formula & space group & theory & result \\
\hline
Co$_3$Fe$_2$Mn$_2$ & Imm2, no. 44 & MEAM (force field) & unit cell volume (Z = 2) 162.0 Å³ \\
titanium orthosilicate & F$\bar{4}$3m, no. 216 & rigid-ion Morse (force field) & unit cell volume (Z = 4) 480.6 Å³ \\
RbFeTe2 & C2/c & DFT-PBE & cell volume (16 atoms) 580.4 Å³; volume per atom 36.27 Å³ \\
santarosaite (copper(II) metaborate) & - & DFT-r2SCAN & conventional cell volume (84 atoms) 741.7 Å³ \\
Sr2CaWO6 & Pmmn & MACE-MPA-0 (machine-learned potential) & unit cell volume (Z = 2) 298.3 Å³ \\
Zr$_2$Si$_2$SeS & P4mm, no. 99 & DFT-r2SCAN & cell volume V 107.6 Å³; number of formula units Z 1 \\
AlLuSi & Cmcm, no. 63 & MACE-MPA-0 (machine-learned potential) & unit-cell volume 222.4 Å³; number of atoms in the cell 12 \\
LiPd4Au4 & I4/mmm & DFT-r2SCAN & unit-cell volume (18 atoms) 284.2 Å³; volume per atom 15.79 Å³ \\
BSe & R-3m & rev-vdW-DF2 & unit cell volume (hexagonal axes) 196.7 Å³; number of atoms in the cell 12; volume per atom 16.39 Å³ \\
InNaSe$_2$ & R$\bar{3}$m, no. 166 & r²SCAN+D4 & conventional cell volume (hexagonal axes, Z = 3) 285.2 Å³ \\
Ir3Ge7-type trimolybdenum heptaantimonide & - & r²SCAN0 & unit-cell volume (Z = 4) 864.4 Å³ \\
SnCaSiO$_5$ & C2/c, no. 15 & DFT-r2SCAN & unit-cell volume 392.0 Å³; number of atoms in the cell 32 \\
SnPbSe$_2$ & P4/mmm, no. 123 & r²SCAN+rVV10 & unit cell volume 111.8 Å³; number of formula units Z 1 \\
TaMo6 & I4/mmm & DFT-HSE06 & volume of the conventional unit cell (Z = 2) 220.4 Å³; volume per atom 15.74 Å³ \\
Ru$_2$Ta & Pnma, no. 62 & DFT-r2SCAN & unit cell volume (Z = 4) 180.2 Å³; volume per atom 15.02 Å³ \\
MgYLaO$_4$ & P4/nmm, no. 129 & DFT-r2SCAN & unit cell volume 222.7 Å³; number of formula units Z 2 \\